Computed values

HSE06 hybrid DFT run on Pb3Be3S2Se4 in Cm, No. 8, +1.5% [010] uniaxial strain (remark: doubtful: the k-mesh, or the interpolation on it, may be too coarse) finished: power reflection coefficient at 589 nm = 26.71 %, n at 589 nm = 3.131, optical extinction coefficient at a wavelength of 589 nm = 0.155
r²SCAN+D3(BJ) run on CrSeSO8 in Cm, No. 8 finished: power reflection coefficient at 589 nm = 9.992 %, n at 589 nm = 1.915, optical extinction coefficient at a wavelength of 589 nm = 0.112, n at 193 nm = 1.562, optical extinction coefficient at a wavelength of 193 nm = 0.762
DFT (PBEsol) run on Ge5S2SeTe2 in I4mm finished: power reflection coefficient at 589 nm = 64.99 %, n at 589 nm = 4.139, optical extinction coefficient at a wavelength of 589 nm = 4.569, n at 193 nm = 1.203, optical extinction coefficient at a wavelength of 193 nm = 2.126
r²SCAN+D3(BJ) run on TiSe5 in Cmcm, +1.2% biaxial strain in the (010) plane finished: power reflection coefficient at 589 nm = 47.21 %, n at 589 nm = 2.489, optical extinction coefficient at a wavelength of 589 nm = 2.586, n at 193 nm = 1.081, optical extinction coefficient at a wavelength of 193 nm = 1.451
LAK run on Al2GaSb2As in I4mm, No. 107 finished: power reflection coefficient at 589 nm = 60.45 %, n at 589 nm = 4.376, optical extinction coefficient at a wavelength of 589 nm = 3.918, n at 193 nm = 0.930, optical extinction coefficient at a wavelength of 193 nm = 2.479